Calculated properties

Compound	Symmetry	Theory	Remark	Result
Hf5Sn3	P63/mcm	r2SCAN+D4	-	cell volume (16 atoms) 347.4 Å³
Pt2Pd2GeSi3	Pm	DFT-PBEsol	-	cell volume 120.4 Å³; number of atoms in the cell 8
BaCaO6Ti2	P4/mmm	DFT-PBE	-	cell volume 124.3 Å³; number of formula units Z 1
CoFe3Mn3Pt	P4mm	PET-OMat-S (machine-learned potential)	-	cell volume (Z = 1) 95.11 Å³
magnesium pyrovanadate	C2/m	DFT-r2SCAN	-	cell volume 264.2 Å³; number of atoms in the cell 22
PPdSm	P63/mmc	MACE-MPA-0 (machine-learned potential)	-	cell volume (6 atoms) 118.6 Å³
ErNi2O5Sc	P-1	r2SCAN+U	-	cell volume (72 atoms) 764.6 Å³; volume per atom 10.62 Å³
ordered W0.5Mo0.5Si2	P4/mmm	DFT-PBE	-	cell volume (6 atoms) 81.96 Å³
As2Mn2Zn	P-3m1	revPBE	-	cell volume 93.70 Å³; number of formula units Z 1; volume per atom 18.74 Å³
wolframite-type MgWO4	P2/c	DFT-HSE06	-	cell volume (Z = 2) 131.3 Å³; volume per atom 10.94 Å³
TlBiS2	R3m	r2SCAN+rVV10	-	cell volume (hexagonal axes, 12 atoms) 323.5 Å³; volume per atom 26.96 Å³
KDyZnSe3	Cmcm	r2SCAN+rVV10	-	cell volume 640.8 Å³; number of formula units Z 4; volume per atom 26.70 Å³
PtSbTh	P-6m2	DFT-r2SCAN	-	cell volume (Z = 2) 146.8 Å³; volume per atom 24.47 Å³
SnAlSe	P4/nmm	optB88-vdW	-	cell volume 150.1 Å³; number of formula units Z 2
ordered UMo0.5W0.5N4	I4/mmm	r2SCAN+SOC	-	cell volume 261.2 Å³; number of atoms in the cell 24
CaGa3Pd2	P6/mmm	DFT-PBEsol	-	cell volume 104.3 Å³; number of atoms in the cell 6
Sr2Zn2In2Cd3Ga	C2	DFT-HSE06	-	cell volume (Z = 2) 501.5 Å³
Cu2HfO4	P-1	DFT-r2SCAN	-	cell volume 306.3 Å³; number of atoms in the cell 28
CoAl	P213	EAM (force field)	-	cell volume (Z = 4) 111.7 Å³; volume per atom 13.96 Å³
rutile-type manganese(II) fluoride	-	PET-OMat-S (machine-learned potential)	-	cell volume (Z = 2) 82.83 Å³
Al2Mn5	R-3m	DFT-PBEsol	doubtful	cell volume (hexagonal axes, 21 atoms) 238.3 Å³
sulvanite copper niobium selenide	P-43m	DFT-PBE	-	cell volume 187.9 Å³; number of atoms in the cell 8
Ge2SnV	Pmc21	DFT-r2SCAN	-	cell volume (8 atoms) 163.0 Å³; volume per atom 20.37 Å³
3C-silicon carbide	-	DFT-PBEsol	-	cell volume (8 atoms) 82.70 Å³; volume per atom 10.34 Å³
AgGaSTe	I212121	r2SCAN+D3(BJ)-ATM	-	cell volume (16 atoms) 405.5 Å³
CaCd2O3	P-3m1	DFT-r2SCAN	-	cell volume 80.18 Å³; number of atoms in the cell 6
TiCu2Zn	Fm-3m	DFT-r2SCAN	-	cell volume (Z = 4) 209.0 Å³
LaSb2Y	P4/mmm	DFT (LDA)	-	cell volume (Z = 1) 122.0 Å³
tungsten diboride	R-3m	MACE-MPA-0 (machine-learned potential)	-	cell volume (hexagonal axes) 167.5 Å³; number of formula units Z 6
kesterite Ag2S4SiZn	-	r2SCAN+rVV10	-	cell volume (Z = 2) 327.5 Å³
PbGeAs2	Fdd2	N12	doubtful: it relaxed to a cell whose proportions differ from the given one's by over 8%	cell volume 832.3 Å³; number of formula units Z 8; volume per atom 26.01 Å³
mercuric oxide	P3221	r2SCAN+D3(BJ)-ATM	-	cell volume 98.65 Å³; number of atoms in the cell 6